formula	symmetry	method	remark	result
C10H18MgN12O6	P-1	r2SCAN+rVV10	-	11 component of the elastic stiffness tensor in Voigt notation 64.1 GPa; 12 component of the elastic stiffness tensor in Voigt notation 17.3 GPa; 13 component of the elastic stiffness tensor in Voigt notation 40.2 GPa; 22 component of the elastic stiffness tensor in Voigt notation 17.5 GPa; 23 component of the elastic stiffness tensor in Voigt notation 21.7 GPa; 33 component of the elastic stiffness tensor in Voigt notation 50.8 GPa
tetragonal PbSe2Sn	P4/mmm	HSE	-	theoretical Eg 0.00 eV
tetragonal BaC2IrRh	I-4m2	GGA-PBEsol	doubtful	out-of-plane (c-axis) ρλ product 24.10 10⁻¹⁶ Ω m²
Cs2Li2CaI6	C2/m	r2SCAN+rVV10	-	average QTAIM atomic volume of Cs 43.7 Å^3; average QTAIM atomic volume of Li 4.4 Å^3; average QTAIM atomic volume of Ca 14.5 Å^3; average QTAIM atomic volume of I 60.4 Å^3